DFT results

Formula; Space group; System; Method; Remark; Result
AcNp2O7Rb2; P2_1; -; r2SCAN+U; -; "distance to the convex hull 11 meV/atom; theoretical density 7.45 g/cc"
Co3GeLa2; R-3m; -; r²SCAN; -; "per-atom electron population of the occupied Ge(4s) states 1.4; band center ε_4s − EF of occupied Ge states -8.56 eV; per-atom electron population of the occupied Ge(4p) states 3.0; band center ε_4p − EF of occupied Ge states -2.67 eV"
MoTe6W2; P3m1; -; r2SCAN+SOC; -; r2SCAN band gap with spin-orbit coupling 0.72 eV
H4NNaS; R-3m; -; r2SCAN+rVV10; -; volume 12.3 Å³ per atom
Ga2Se4Te; I4/m; S-for-Se substitution, in the growth that favours it most; r2SCAN+rVV10 with HSE06 band edges; -; charge-state 0 formation energy (EF at the VB maximum) 0.11 eV
P63/mmc Ta2GaC(0001) on I4/mmm Li2CN2(101); -; -; r2SCAN+rVV10; this method failed a lab check: work of separation; ideal work of separation 0.76 J m-2
Au4CsP2Rb; I-4m2; -; GGA-PBEsol; -; volume 31.7 Å³ per atom
Pbam Y4C5(110)/P-3m1 PdTe2(0001) interface; -; -; r2SCAN+rVV10; -; "ideal work of separation 1.42 J m-2; shortest distance across the interface 2.91 Å; work function of the film minus that of the substrate -1.19 eV"
CGeSi12; R3m; +1.5% biaxial strain in the (0001) plane; GGA-PBEsol; -; volume 19.2 Å³ per atom
VRu3; Pm-3m; (111) surface; GGA-PBEsol; -; WF 4.89 eV
AsS2; C2; -; r2SCAN+rVV10; -; "modulus of rigidity 9.9 GPa; Young's modulus E 25.5 GPa; Poisson's ratio ν 0.29; theoretical density 3.28 g/cc; hydrostatic bulk modulus 15.0 GPa; universal anisotropy index A^U 5.7"
BeLiO4V; I-4; +2.25% biaxial strain in the (100) plane, other dimensions held; HSE; -; calculated Eg (direct) 5.275 eV
Al3Cs2F12Li; R-3m; -; r²SCAN; -; cv at 298 K 0.615 kJ/(kg K)
Al6PtSi4Tb2; R-3m; -; r²SCAN; metallic, and in good metals electrons carry most of the heat; "Wiedemann–Franz electronic thermal conductivity at 300 K 46 W/mK; bulk/shear modulus ratio 1.70; longitudinal elastic wave velocity (vl) 5.67 km/s; sound velocity vT (shear mode) 3.25 km/s; average sound speed v_avg 3.61 km/s; ΘD 400 K; κ_min 0.94 W/mK"
Ga3PtSr; I4mm; at 5 GPa; GGA-PBEsol; -; volume 18.9 Å³ per atom
As2CrLa2O2Pd; P-4m2; -; HSE; -; calculated E_gap 0.00 eV